We ran r2SCAN on GdNiBi (F-43m) and found that its electrons per atom (filled shells, Gd 5d) is 2.3, its band centre from the valence band top (filled shells, Gd 5d) is -2.44 eV, its electrons per atom (filled shells, Gd 4f) is 7.1, its band centre from the valence band top (filled shells, Gd 4f) is -5.23 eV, its electrons per atom (filled shells, Ni 3d) is 8.9 and its band centre from the valence band top (filled shells, Ni 3d) is -1.67 eV. We ran r2SCAN on LiBeB14 (Imma, #74) and found that its electrons per atom (filled shells, B 2p) is 2.4 and its band centre from the Fermi level (filled shells, B 2p) is -4.53 eV. When FrLaTe4 (P4/nbm, #125) is calculated with r²SCAN+rVV10, the electrons per atom (filled shells, La 5d) is 1.9, the electrons per atom (filled shells, La 4f) is 0.2, the band centre from the valence band top (filled shells, La 4f) is -1.57 eV, the electrons per atom (filled shells, Te 5s) is 1.8, the band centre from the valence band top (filled shells, Te 5s) is -11.01 eV and the electrons per atom (filled shells, Te 5p) is 4.4. When Sr3Au4In (Immm, #71) is calculated with r2SCAN, the electrons per atom (filled shells, Au 5d) is 9.8, the band centre from the Fermi level (filled shells, Au 5d) is -4.67 eV, the electrons per atom (filled shells, In 5s) is 1.6, the band centre from the Fermi level (filled shells, In 5s) is -5.41 eV, the electrons per atom (filled shells, In 5p) is 2.6 and the band centre from the Fermi level (filled shells, In 5p) is -2.56 eV. We ran r²SCAN+rVV10 on InGaZrBr6 (P-31c, #163) and found that its electrons per atom (filled shells, Zr 4d) is 2.5, its electrons per atom (filled shells, Br 4p) is 5.3 and its band centre from the valence band top (filled shells, Br 4p) is -2.86 eV. When Yb3YS6 (P2_1/m, #11) is calculated with r2SCAN, the electrons per atom (filled shells, Yb 5d) is 1.9, the electrons per atom (filled shells, Yb 4f) is 13.3, the band centre from the Fermi level (filled shells, Yb 4f) is -1.63 eV, the electrons per atom (filled shells, Y 4d) is 1.7, the electrons per atom (filled shells, S 3p) is 4.7 and the band centre from the Fermi level (filled shells, S 3p) is -2.06 eV. When Ni5Zn4In (P4/mmm, #123) is calculated with r2SCAN, the electrons per atom (filled shells, In 5p) is 2.6 and the band centre from the Fermi level (filled shells, In 5p) is -4.29 eV. We ran r2SCAN on KBeAcF6 (P2_1/m, #11) and found that its electrons per atom (filled shells, F 2p) is 5.6 and its band centre from the valence band top (filled shells, F 2p) is -1.13 eV.